Calculated properties

Compound & Symmetry & System & Theory & Remark & Result \\
\hline
AlH$_{5}$ & P2/m & - & r2SCAN+rVV10 & - & m$_{h}$* (∥ b) 0.29 m_0; effective hole mass parallel to a 2.8 m_0; c-axis hole effective mass 12 m_0 \\
LaBi3Se6 & P21/m & interstitial Bi & r2SCAN+rVV10 with HSE06 band edges & further charges may be stable & unpaired-electron count n$_{unp}$ at a net charge of +3 0.00; unpaired-electron count n$_{unp}$ at a net charge of +2 1; unpaired-electron count n$_{unp}$ at a net charge of +1 0.00 \\
Li2Ta2Se3S & P3m1 & - & PET-OMAD-S (machine-learned potential) & - & frequency of the lowest Γ-point optical mode (negative values denote imaginary frequencies) 38.27 1/cm \\
Al$_{2}$N$_{3}$Y & Cmc2$_{1}$ & - & r2SCAN & - & Fröhlich coupling constant α for electrons 1.29; E$_{b}$ (electron polaron) 102 meV; electron-polaron mass m$_{pol}$ 0.80 m_0; Fröhlich coupling constant α for holes 1.89; hole polaron binding energy 151 meV; hole polaron effective mass 2.0 m_0 \\
Ca$_{2}$Ge$_{4}$InPd$_{3}$ & P$\bar{4}$m2 & - & r2SCAN & - & average Bader charge of Ca 1.43 e; average Bader charge of Pd -0.79 e; average Bader charge of In 0.35 e; average Bader charge of Ge -0.21 e \\
CeP$_{2}$Y & R$\bar{3}$m & - & r2SCAN & - & magnetization M 0.21 μB per atom \\
Br$_{8}$In$_{3}$NaTl$_{4}$ & R$\bar{3}$m & - & r2SCAN+rVV10 & - & EFG V$_{zz}$ (Na) 0.031 ×10²¹ V/m²; (V$_{xx}$ − V$_{yy}$)/V$_{zz}$ at the Na site 0.00; modulus of the sodium nuclear quadrupole coupling e²Qq/h 0.077 MHz; frequency of the uppermost Na NQR line 0.039 MHz; EFG V$_{zz}$ (In) 0.75 ×10²¹ V/m²; (V$_{xx}$ − V$_{yy}$)/V$_{zz}$ at the In site 0.95 \\
P21/c MoO2(010) on P-6m2 GaSe(0001) & - & - & r2SCAN+rVV10 & this method failed a lab check: work of separation & work of interfacial separation 0.179 J m⁻² \\
Al$_{4}$Cu$_{2}$Ni & I4/mmm & - & LDA & - & N(E) within ~0.2 eV of E$_{F}$ 0.224 states/eV per atom \\
tetragonal TaRu(111)/orthorhombic hafnium monosilicide (001) junction & - & - & r2SCAN+rVV10 & - & work of interfacial separation 3.84 J m⁻²; shortest nearest-neighbour distance across the interface 2.35 Å; contact potential difference Φ(TaRu) − Φ(HfSi) 0.816 eV \\
Mg$_{2}$O$_{7}$PV & Cm & - & HSE06 & - & computed minimum vertical gap between the valence and conduction bands 4.66 eV; computed band gap with SOC 4.66 eV \\
Tm(HCO2)3 & R3m & - & r2SCAN & 4f levels left out & band-gap shift per unit pressure -22.2 meV/GPa; computed band-gap deformation potential dE_g/d ln V 2.17 eV; computed derivative of the smallest direct gap with respect to ln V 2.17 eV; B 97.9 GPa \\
AlHfNi & P$\bar{6}$2m & neutral Ni vacancy ($\mathrm{V_{Ni}}$), lattice site 1a (0 0 0), μ_Ni at the Ni-rich limit & r2SCAN & - & E$_{form}$ 1.74 eV \\
C$_{14}$N$_{2}$H$_{6}$SeS & P1 & - & DD-RSH-CAM & - & computed E$_{g}$ 2.65 eV \\
NaZnAsO4 & P63 & - & r2SCAN shifted to the HSE06 gap & - & energy at which direct absorption first reaches 1 per micrometre 5.28 eV; computed onset–gap separation (E$_{onset}$ − E$_{gap}$) 0.31 eV; energy at which direct absorption first reaches 10 per micrometre 5.83 eV; absorption coefficient at 589 nm from direct transitions 0.00 per μm; ideal PCE at 0.5 μm absorber thickness (direct transitions only) 0.0 % \\
Fe$_{2}$MoNZn & P4/mmm & - & r2SCAN & - & EFG V$_{zz}$ (Zn) 4.95 ×10²¹ V/m²; (V$_{xx}$ − V$_{yy}$)/V$_{zz}$ at the Zn site 0.07; modulus of the zinc nuclear quadrupole coupling e²Qq/h 14.6 MHz; frequency of the uppermost Zn NQR line 4.38 MHz; EFG V$_{zz}$ (N) -2.68 ×10²¹ V/m²; (V$_{xx}$ − V$_{yy}$)/V$_{zz}$ at the N site 0.00 \\